Computed values

| formula | space group | functional | result |
|---|---|---|---|
| BaSr₂Ag₂ | P2₁/m | r2SCAN | volume of the conventional unit cell (10 atoms) 386.9 Å³ |
| NiSn₂ | I4/mcm | r2SCAN | cell volume (12 atoms) 225.3 Å³ |
| RbYO₂ | R3̄m | r2SCAN | volume of the conventional unit cell (hexagonal axes, 12 atoms) 205.0 Å³; volume per atom 17.08 Å³ |
| HgMg₂Se₃ | P3̄m1 | RPBE | unit cell volume (Z = 1) 137.8 Å³ |
| Ta₂SbO₇ | P2₁ | r2SCAN+rVV10 | unit cell volume (Z = 8) 974.4 Å³ |
| orthorhombic BaSi2 | Pnma | r2SCAN | unit-cell volume 708.6 Å³; number of atoms in the cell 24 |
| L10 AuCu | P4/mmm | LDA | unit cell volume 27.54 Å³; number of formula units Z 1 |
| Rh₂TaGa | Fm3̄m | r2SCAN | unit cell volume (Z = 4) 238.1 Å³; volume per atom 14.88 Å³ |
| TaV5Rh2 | P-4m2 | MACE-MPA-0 (machine-learned potential) | unit-cell volume (Z = 1) 113.6 Å³ |
| Pd8AgGa2 | C2/m | r2SCAN | cell volume V (Z = 2) 329.6 Å³ |
| Mo4AlSe8 | F-43m | PET-OMat-S (machine-learned potential) | conventional cell volume 1081 Å³; number of formula units Z 4 |
| erbium chloride (ErCl₃) | C2/m | vdW-DF2 | volume of the conventional unit cell 500.6 Å³; number of formula units Z 4; volume per atom 31.29 Å³ |
| Ba₄InO | I4₁/a | SevenNet-0 (machine-learned potential) | conventional cell volume (24 atoms) 1140 Å³; volume per atom 47.51 Å³ |
| PdAuNiSn₂ | P3m1 | r2SCAN | volume of the conventional unit cell (5 atoms) 91.72 Å³ |
| CaGeTe₂ | P4/mmm | PBEsol | volume of the unit cell (Z = 1) 115.1 Å³ |
| CoPtCu₃ | Cm | HSE06 | unit cell volume (Z = 2) 129.5 Å³ |
| Mg₄CrAsSe₃ | P4/nmm | r2SCAN+rVV10 | unit cell volume (18 atoms) 349.2 Å³; volume per atom 19.40 Å³ |
| La₂Mn₂Si₂O | P4₂/nmc | r2SCAN | unit cell volume 280.0 Å³; number of atoms in the cell 14 |
| FeRh2B | Pnma | r2SCAN | unit-cell volume (Z = 4) 190.2 Å³; volume per atom 11.89 Å³ |
| Ra₂YBiO₆ | Fm3̄m | r2SCAN | volume of the unit cell (Z = 4) 655.2 Å³; volume per atom 16.38 Å³ |
| HgSc₂F₆ | Fd3̄m | r2SCAN+rVV10 | volume of the unit cell (Z = 8) 1274 Å³ |
| Sn7S2SeTe4 | R3m | PBEsol | unit cell volume (hexagonal axes, Z = 3) 1178 Å³ |
| Bi₂MoO₆ | Pbca | r2SCAN | cell volume 482.0 Å³; number of formula units Z 4; volume per atom 13.39 Å³ |
| KBe₄SbO₇ | P6₃mc | r2SCAN | cell volume V 232.4 Å³; number of atoms in the cell 26; volume per atom 8.940 Å³ |